Simulation summary

Within LDA, Mn₂GeBr₆ [P3̄1c] (remark: doubtful: it includes the strain energy of another functional's geometry) is found to have an E_rel (reference: P3̄1m ordering, 67% unlike pairs) of -0.061 meV/atom.